Computed values

Calculations on Li2YScO4 (No. 13) with DFT (PBEsol) yield a volumetric mass density of 3.92 g/cc.

With DFT (r2SCAN), we obtain for LiCu3O2 (No. 72) a volumetric mass density of 5.81 g/cc, a formation energy ΔE_cp relative to the most competing phases of 13 meV per atom and an E_coh per atom of 4.06 eV per atom.

Calculations on NaInO2 (R-3m) with DFT (r2SCAN) yield a volumetric mass density of 5.70 g/cc, a formation energy ΔE_cp relative to the most competing phases of -171 meV per atom and an E_coh per atom of 4.17 eV per atom.

With DFT (PBEsol), we obtain for YPtH3 (No. 221) a volumetric mass density of 9.49 g/cc and a density of states at the Fermi energy of 0.282 per eV per atom.

With r²SCAN+rVV10, we obtain for HfSnO3 (R3m) a volumetric mass density of 8.07 g/cc, a formation energy ΔE_cp relative to the most competing phases of 149 meV per atom and an E_coh per atom of 6.50 eV per atom.

With DFT (r2SCAN), we obtain for D019 MoRh3 a volumetric mass density of 12.00 g/cc, a formation energy ΔE_cp relative to the most competing phases of -45 meV per atom, an E_coh per atom of 5.75 eV per atom and a density of states at the Fermi energy of 0.84 per eV per atom.

With r²SCAN+rVV10, we obtain for NaCaBi (No. 194) a volumetric mass density of 5.12 g/cc, a formation energy ΔE_cp relative to the most competing phases of 11 meV per atom, an E_coh per atom of 2.79 eV per atom and a density of states at the Fermi energy of 0.00 per eV per atom.

Calculations on orthorhombic YPdAl with DFT (r2SCAN) yield a volumetric mass density of 6.21 g/cc, a formation energy ΔE_cp relative to the most competing phases of -47 meV per atom, an E_coh per atom of 4.85 eV per atom and a density of states at the Fermi energy of 0.44 per eV per atom.

Calculations on KNa2BN2 (No. 139) with DFT (r2SCAN) yield a volumetric mass density of 2.26 g/cc, a formation energy ΔE_cp relative to the most competing phases of -36 meV per atom and an E_coh per atom of 3.78 eV per atom.

With r²SCAN+U, we obtain for GaV2O4 (No. 141) a volumetric mass density of 5.32 g/cc and a formation energy ΔE_cp relative to the most competing phases of -59 meV per atom.

In the lab, TiC (Fm-3m) shows a density of 4.9 g/cm³ (whisker) and a = 4.329 Å (fcc). With DFT (PBEsol), we obtain for rocksalt TiC (No. 225) a volumetric mass density of 5.026 g/cc, a ⟨d_NN⟩ of 2.147 Å, a lattice constant a of 4.293 Å and a ⟨d_NN⟩ (Ti site, 6-fold coordination) of 2.147 Å.

Calculations on TaO2I (No. 63) with r²SCAN+rVV10 yield a volumetric mass density of 7.41 g/cc, a formation energy ΔE_cp relative to the most competing phases of -22 meV per atom and an E_coh per atom of 6.25 eV per atom.

Calculations on SrBi2O6 (No. 193) with DFT (r2SCAN) yield a volumetric mass density of 6.85 g/cc and an E_coh per atom of 4.08 eV per atom.

With DFT (r2SCAN), we obtain for Na2PdS2 (No. 36) a volumetric mass density of 3.61 g/cc and an E_coh per atom of 3.43 eV per atom.

In the lab, Nb2Se3 (P21/m) shows a density of 7.012 g/cm³ (Mo2S3 type, X-ray density, X-ray diffraction). With DFT (r2SCAN), we obtain for Nb2Se3 (No. 11) a volumetric mass density of 6.80 g/cc, an E_coh per atom of 5.09 eV per atom and a density of states at the Fermi energy of 0.40 per eV per atom.

Calculations on Pb(HCO2)2 (No. 18) with DFT (r2SCAN) yield a volumetric mass density of 4.18 g/cc, a formation energy ΔE_cp relative to the most competing phases of 146 meV per atom and an E_coh per atom of 4.82 eV per atom.

Calculations on LiMgPd2Sb2 (No. 115) with DFT (r2SCAN) yield a volumetric mass density of 6.68 g/cc, a formation energy ΔE_cp relative to the most competing phases of 25 meV per atom, an E_coh per atom of 3.38 eV per atom and a density of states at the Fermi energy of 0.46 per eV per atom.

Calculations on Sr3Sc2O5Br2 (No. 139) with r²SCAN+rVV10 yield a volumetric mass density of 4.71 g/cc, a formation energy ΔE_cp relative to the most competing phases of 1 meV per atom and an E_coh per atom of 5.93 eV per atom.

Measurements on Ca2InN (orthorhombic) find a density of 3.915 g/cm³ (single crystal, 160 K, X-ray density from lattice parameters). Calculations on Ca2InN (No. 63) with r²SCAN+rVV10 yield a volumetric mass density of 4.01 g/cc, a formation energy ΔE_cp relative to the most competing phases of -17 meV per atom, an E_coh per atom of 3.84 eV per atom and a density of states at the Fermi energy of 0.28 per eV per atom.

Calculations on Hg3AsS4Cl (No. 186) with r²SCAN+rVV10 yield a volumetric mass density of 6.43 g/cc, a formation energy ΔE_cp relative to the most competing phases of 7 meV per atom and an E_coh per atom of 2.44 eV per atom.

Calculations on CrSI (No. 59) with r²SCAN+rVV10 yield a volumetric mass density of 4.56 g/cc, a formation energy ΔE_cp relative to the most competing phases of 11 meV per atom and an E_coh per atom of 3.62 eV per atom.

Calculations on La2Pd2Pb (No. 127) with DFT (r2SCAN) yield a volumetric mass density of 9.16 g/cc, a formation energy ΔE_cp relative to the most competing phases of -41 meV per atom, an E_coh per atom of 4.68 eV per atom and a density of states at the Fermi energy of 0.52 per eV per atom.

With DFT (r2SCAN), we obtain for LiZrGe (P4/nmm) a volumetric mass density of 5.38 g/cc, an E_coh per atom of 4.38 eV per atom and a density of states at the Fermi energy of 0.48 per eV per atom.

With DFT (r2SCAN), we obtain for Na2FeSiS4 (No. 23) a volumetric mass density of 1.99 g/cc, a formation energy ΔE_cp relative to the most competing phases of 81 meV per atom and an E_coh per atom of 3.86 eV per atom.

Calculations on Na2ThN2 (No. 164) with DFT (r2SCAN) yield a volumetric mass density of 6.44 g/cc and an E_coh per atom of 4.40 eV per atom.

Calculations on distorted infinite-layer CaFeO2 with DFT (r2SCAN) yield a volumetric mass density of 4.26 g/cc, a formation energy ΔE_cp relative to the most competing phases of 75 meV per atom and an E_coh per atom of 5.39 eV per atom.

With DFT (r2SCAN), we obtain for ThUPt3Au (No. 115) a volumetric mass density of 16.52 g/cc, a formation energy ΔE_cp relative to the most competing phases of 15 meV per atom, an E_coh per atom of 6.32 eV per atom and a density of states at the Fermi energy of 0.50 per eV per atom.

With DFT (r2SCAN), we obtain for Gd3B2N3 (No. 65) a volumetric mass density of 8.52 g/cc, a formation energy ΔE_cp relative to the most competing phases of 8 meV per atom, an E_coh per atom of 6.30 eV per atom and a density of states at the Fermi energy of 0.18 per eV per atom.

With DFT (PBE), we obtain for Cs2SnF6 (No. 225) a volumetric mass density of 3.96 g/cc, a formation energy ΔE_cp relative to the most competing phases of -88 meV per atom and an E_coh per atom of 4.03 eV per atom.

Calculations on Li2EuNb2O7 (No. 139) with DFT (r2SCAN) yield a volumetric mass density of 5.45 g/cc, a formation energy ΔE_cp relative to the most competing phases of 1 meV per atom, an E_coh per atom of 6.09 eV per atom and a density of states at the Fermi energy of 0.37 per eV per atom.

With DFT (r2SCAN), we obtain for Nb2CS MAX phase a volumetric mass density of 7.15 g/cc, an E_coh per atom of 6.74 eV per atom and a density of states at the Fermi energy of 0.454 per eV per atom.

Experiment gives Tl4V2O7 (phase not stated) a density of 8.21 g/cm³ (292 K). With DFT (r2SCAN), we obtain for Tl4V2O7 (No. 164) a volumetric mass density of 7.21 g/cc, a formation energy ΔE_cp relative to the most competing phases of -17 meV per atom and an E_coh per atom of 4.74 eV per atom.